Computed values

WB(001) on a MgPd(100) substrate; r2SCAN+rVV10; work of separation: 3.83 J/m²; shortest distance across: 2.29 Å; contact potential: 0.07 eV
C$_{17}$H$_{13}$N$_{3}$O$_{2}$S (P$\bar{1}$, triclinic); r2SCAN+rVV10; energy above hull: 221 meV/atom; cohesive energy: 5.22 eV/atom; density: 1.53 g/cm³
La$_{4}$IrTeSe$_{2}$ (P2/m, monoclinic); r2SCAN+rVV10; absorption of a small sphere in water (400 to 700 nm): 8.8 μm²/μm³; absorption of a small sphere in water (700 to 1350 nm): 12 μm²/μm³
TmH$_{2}$Cl (R$\bar{3}$m, rhombohedral); r2SCAN+rVV10; volume: 13.6 Å³/atom
CuCdAlSe3 (Cm), on the lattice of CuCdAlS3; TASK; calculated smallest direct gap: 1.999 eV
Mg$_{2}$Ga$_{5}$ (C2/m, monoclinic); r2SCAN; elastic constant (C44): 20.8 GPa; elastic constant (C55): 13.1 GPa; elastic constant (C66): 15.7 GPa; elastic constant (C15): 2.1 GPa; elastic constant (C25): -3.3 GPa; elastic constant (C35): 2.1 GPa
La$_{3}$Pd$_{8}$Ag (R3m, rhombohedral); r2SCAN; electrons per atom (filled shells, Ag 4d): 9.8; band centre from the Fermi level (filled shells, Ag 4d): -4.62 eV
SnSi5C6 (P-4m2); PBEsol (remark: doubtful); mean electronic relative permittivity: 7.521; mean lattice thermal conductivity at 300 K: 147.4 W/(m K); lattice thermal conductivity across the c axis at 300 K: 188.7 W/(m K); lattice thermal conductivity along the c axis at 300 K: 64.87 W/(m K); mean lattice thermal conductivity at 300 K with a single isotope of each element: 182.5 W/(m K); long-wavelength refractive index (mean over directions): 2.742
Sc$_{3}$Cu$_{2}$In$_{3}$ (P$\bar{6}$2m, hexagonal); r2SCAN; unscreened plasma energy of free electrons: 4.13 eV; least unscreened plasma energy over polarisations: 3.17 eV; lowest plasmon: 12.90 eV; plasmonic quality −ε1/ε2 at 633 nm: 0.13; sunlight absorbed by an opaque piece: 41 %; daylight through a 10 nm film: 28 %
Cs$_{2}$VSe$_{2}$S (C2/m, monoclinic); r2SCAN+rVV10 shifted to the HSE06 gap; refractive index at long wavelengths: 2.12; electronic permittivity: 4.50; refractive index at 589 nm: 2.31; birefringence at long wavelengths: 0.303; birefringence at 589 nm: 0.474; onset of direct absorption at 1 per μm: 2.19 eV
quadruple perovskite CeCu3Cr4O12; HSE06; sizes of the largest moments within atomic spheres (Cr): 2.32 μB; sizes of the largest moments within atomic spheres (Cu): 0.72 μB
Ni$_{2}$AuCu (P4/mmm, tetragonal); r2SCAN; net moment: 0.29 μB/atom
HgNpSnBr$_{6}$ (P312, trigonal); r2SCAN+rVV10; field gradient's asymmetry (Sn): 0.00; field gradient Vzz (Br): -12.5 ×10²¹ V/m²; field gradient's asymmetry (Br): 0.62; quadrupole coupling size (Br): 93.0 MHz; highest NQR line (Br): 49.4 MHz
Sc$_{2}$GeTe$_{4}$ (C2/m, monoclinic); r2SCAN; shear modulus: 27 GPa; Young's modulus: 65 GPa
non-crystalline S$_{78}$Sb$_{13}$Ge$_{9}$; r2SCAN with HSE06's shift (remark: a learned potential made the glass); refractive index at 1550 nm: 2.343
quadruple perovskite YCu3Fe4O12 (Im-3); r2SCAN+U; mean phonon frequency (Y): 126 cm-1; mean phonon frequency (Cu): 270 cm-1; mean phonon frequency (Fe): 253 cm-1; mean phonon frequency (O): 442 cm-1
Magnéli phase V$_{7}$O$_{13}$; r2SCAN+U; magnetisation: 0.52 T; spin polarisation at Fermi level: 100 %
ZrPd5Ga (P4/mmm); PBEsol; lowest optical phonon at the zone centre (negative if imaginary): 108.0 cm⁻¹
C$_{16}$H$_{28}$N$_{10}$NiO$_{10}$ (P$\bar{1}$, triclinic); r2SCAN+rVV10; distance to the next valence band of its spin: 0.35 eV; distance to the valence top of the other spin: 0.11 eV
Hg$_{3}$ZnS$_{4}$ (R3m, rhombohedral); vdW-DF-cx; energy of formation: -0.32 eV/atom
Ba$_{2}$Ni$_{2}$ClF$_{7}$ (P2$_{1}$/m, monoclinic); r2SCAN+U; mean phonon frequency (Ba): 99 cm-1; mean phonon frequency (Ni): 229 cm-1; mean phonon frequency (Cl): 169 cm-1; mean phonon frequency (F): 269 cm-1
Ac$_{3}$PbC (Pm$\bar{3}$m, cubic); r2SCAN; volume: 32.9 Å³/atom
MgZrSe$_{3}$ (P2$_{1}$/m, monoclinic); r2SCAN+rVV10 shifted to the HSE06 gap; refractive index at long wavelengths: 2.99; electronic permittivity: 8.92; refractive index at 589 nm: 3.58; birefringence at long wavelengths: 0.326; birefringence at 589 nm: 0.729; onset of direct absorption at 1 per μm: 1.55 eV
Ba$_{4}$FeTi$_{2}$O$_{10}$ (Cmce, orthorhombic); r2SCAN+U; net moment: 0.12 μB/atom
IrPtBi$_{4}$ (P2/m, monoclinic); r2SCAN+rVV10; elastic constant (C11): 85.4 GPa; elastic constant (C12): 55.0 GPa; elastic constant (C13): 56.9 GPa; elastic constant (C22): 80.3 GPa; elastic constant (C23): 51.7 GPa; elastic constant (C33): 78.9 GPa
PdIr$_{2}$F$_{9}$ (P321, trigonal); r2SCAN; nearest neighbours (Ir–F): 1.93 Å; nearest neighbours (Pd–F): 2.20 Å
NaTa(AsO$_{4}$)$_{2}$ (C2/m, monoclinic); r2SCAN; volume: 14.0 Å³/atom
CuCoCrO$_{4}$ (P4$_{1}$22, tetragonal); r2SCAN+U; bulk over shear modulus: 2.45; longitudinal sound speed: 7.18 km/s; transverse sound speed: 3.69 km/s; mean sound speed: 4.14 km/s; Debye temperature: 578 K; minimum lattice thermal conductivity: 1.8 W/(m K)
ordered In0.5Ga0.5AlBP3 (P1, No. 1); PBEsol (remark: doubtful); mean electronic relative permittivity: 10.51; long-wavelength refractive index (mean over directions): 3.242
YBO$_{2}$Te (Cmc2$_{1}$, orthorhombic); r2SCAN (remark: signs depend on the cell's orientation); Pockels coefficient (r51): -0.74 pm/V; Pockels coefficient (r13): -0.49 pm/V; Pockels coefficient (r33): 0.34 pm/V; Pockels coefficient (r42): -0.29 pm/V; Pockels coefficient (r23): -0.08 pm/V
CuAgHgSiTe4 (I-4); HSE12; mean electron mass: 0.10 m_e
SbP5O14 (Pnma), interstitial H, in the growth that favours it most; r2SCAN with HSE06 band edges; formation energy with Fermi level in mid gap: 0.72 eV